Computed values

Task: estimate the PBEsol+DMFT at 600 K, paramagnetic result for B₂O₆SiV (R3̄, no. 148) (double counting: following, bands: pbesol, kelvin: 600).
Answer: maximum persistent local magnetic moment along one axis in the paramagnetic state (DMFT) 2.97 μ_B and largest equal-time local moment along one axis in DMFT 3.03 μ_B